Simulation summary

L11 NiCu [R-3m] was studied in PBEsol, where its conventional cell volume (hexagonal axes, 6 atoms) equals 64.61 Å³.
scheelite-type sodium periodate [I41/a, no. 88] was studied in r2SCANh, where its conventional cell volume (24 atoms) equals 331.9 Å³.
Within BEEF-vdW, SrRhSi [P4/nmm, no. 129] is found to have a conventional cell volume (6 atoms) of 148.7 Å³.
Within PBEsol, Be2CdZnSe2S2 [C2, no. 5] is found to have a conventional cell volume of 306.4 Å³, a number of formula units Z of 2 and a volume per atom of 19.15 Å³.